Computed values

compound; symmetry; method; result
Hg3AsS4Cl; P63mc; DFT-PBE; cell volume V (18 atoms) 494.6 Å³
BiInV2O8; P-3m1; DFT (r2SCAN); "unit cell volume 181.0 Å³; number of formula units Z 1; volume per atom 15.08 Å³"